Crystal & Space group & Functional & Result \\
\hline
hexagonal FeCaO$_{3}$ & P6$_{3}$/mmc & r2SCAN+U & unit cell volume 121.8 Å³; number of atoms in the cell 10; volume per atom 12.18 Å³ \\
monoclinic Cu$_{3}$Ni$_{3}$Mn$_{4}$Si$_{2}$ & C2/m & r2SCAN meta-GGA & cell volume V (24 atoms) 295.9 Å³; volume per atom 12.33 Å³ \\
monoclinic Al$_{3}$Ag$_{7}$ & C2/m & EAM (force field) & cell volume V 336.2 Å³; number of atoms in the cell 20 \\
rhombohedral ZnSiN$_{2}$ & R3m & revPBE+D3(BJ) & unit cell volume (hexagonal axes, Z = 3) 125.1 Å³; volume per atom 10.42 Å³ \\
orthorhombic Sn$_{2}$SSe & Pmc2$_{1}$ & rev-vdW-DF2 & unit cell volume 209.0 Å³; number of formula units Z 2 \\
monoclinic PbSi$_{11}$ & Cm & GFN1-xTB (tight binding) & cell volume (24 atoms) 560.0 Å³ \\
monoclinic NiPt$_{2}$Ti$_{3}$ & P2$_{1}$/m & MACE-MPA-0 (machine-learned potential) & unit cell volume (12 atoms) 184.0 Å³ \\
orthorhombic AlOsHf & Pnma & r2SCAN meta-GGA & volume of the unit cell 203.5 Å³; number of atoms in the cell 12 \\